DFT results

Zr4C3As [P63/mmc] by r²SCAN => imaginary part of the interband dielectric function at 3 eV 13, imaginary part of the interband dielectric function at 5 eV 9.2
BaZn2Si2O7 [Cmcm] by LDA => electron effective mass m* 0.41 mₑ